DFT results

PBEsol+DMFT run on V5Te4 (I4/m) finished: coefficient of the T-linear term in the electronic heat capacity = 32.112 mJ/(mol K²)
r2SCAN run on TiMgB4 (No. 71) finished: energy above the ground-state hull = 74 meV per atom, cohesive energy of the solid = 5.77 eV per atom, N(E_F) = 0.24 per eV per atom, unenhanced Sommerfeld coefficient γ = 3.36 mJ/(mol K²), density = 3.56 g/cm³
r2SCAN run on ZrScAs (No. 129) finished: energy above the ground-state hull = 63 meV per atom, cohesive energy of the solid = 5.24 eV per atom, N(E_F) = 0.87 per eV per atom, unenhanced Sommerfeld coefficient γ = 6.18 mJ/(mol K²), density = 5.78 g/cm³
r2SCAN run on Ag3CaSr2 (No. 164) finished: energy above the ground-state hull = 63 meV per atom, cohesive energy of the solid = 2.61 eV per atom, N(E_F) = 0.80 per eV per atom, unenhanced Sommerfeld coefficient γ = 11.34 mJ/(mol K²), density = 5.30 g/cm³
r2SCAN run on Al2ZnMg2 (No. 15) finished: energy above the ground-state hull = 90 meV per atom, cohesive energy of the solid = 2.39 eV per atom, N(E_F) = 0.31 per eV per atom, unenhanced Sommerfeld coefficient γ = 3.60 mJ/(mol K²), density = 2.89 g/cm³
PBEsol+DMFT run on ordered Hf0.5Zr0.5Pd (No. 47), using the HfZrAu2 cell parameters finished: coefficient of the T-linear term in the electronic heat capacity = 4.542 mJ/(mol K²)
PBEsol+DMFT run on In6CuCo5 (No. 65) finished: coefficient of the T-linear term in the electronic heat capacity = 51.47 mJ/(mol K²)
r2SCAN+rVV10 run on ordered Mg0.5Cd0.5Te (No. 31) finished: heat capacity at 50 K and constant volume = 22.8 J/(mol K), heat capacity at 100 K and constant volume = 36.4 J/(mol K), heat capacity at 200 K and constant volume = 45.4 J/(mol K), heat capacity at 298 K and constant volume = 47.8 J/(mol K), heat capacity at 600 K and constant volume = 49.4 J/(mol K), heat capacity at 1000 K and constant volume = 49.6 J/(mol K)